Calculated properties

Crystal; Space group; Case; Theory; Adsorption energy of CH3 by RPBE [eV]; Adsorption energy of C by RPBE [eV]; Adsorption energy of C less that of CH3 by RPBE [eV]
tetragonal EuPd₂PtP (europium palladium platinum phosphide); #129; (100) face; RPBE; 0.50; 2.94; 2.44